{"formula": "RuSi3Y3", "sg": "C2/m", "xc": "DFT (r2SCAN)", "bulk modulus [GPa]": 103}
{"formula": "Y2NiRu", "sg": "P4/mmm", "xc": "DFT (r2SCAN)", "bulk modulus [GPa]": 103}
{"formula": "Al3CaMg9", "sg": "C2/m", "xc": "DFT (r2SCAN)", "bulk modulus [GPa]": 46}
{"formula": "Ca2Co3Ir2B4", "sg": "Fmmm", "xc": "DFT (r2SCAN)", "bulk modulus [GPa]": 172}
{"formula": "AuSbSr2", "sg": "Fm-3m", "xc": "r2SCAN+rVV10", "bulk modulus [GPa]": 43}
{"formula": "CaCuFTe", "sg": "P4/nmm", "xc": "DFT (r2SCAN)", "bulk modulus [GPa]": 63}
{"formula": "Hg2MgTe4Zn", "sg": "I-4", "xc": "r2SCAN+rVV10", "bulk modulus [GPa]": 44}
{"formula": "IrMn2", "sg": "Cmmm", "xc": "DFT (r2SCAN)", "bulk modulus [GPa]": 166}
{"formula": "Fe2MnNiPt2", "sg": "P4mm", "xc": "MACE-MPA-0 (machine-learned potential)", "remark": "not the ground state", "bulk modulus [GPa]": 193}
{"formula": "skutterudite CoAs3", "sg": "Im-3", "xc": "MS2", "bulk modulus [GPa]": 122, "experimental value": "bulk modulus = 101 GPa (skutterudite)"}
{"formula": "Cu10ScSr", "sg": "Pmmm", "xc": "DFT (r2SCAN)", "bulk modulus [GPa]": 108}
{"formula": "Sc6SiTe5", "sg": "C2/m", "xc": "DFT (r2SCAN)", "bulk modulus [GPa]": 60}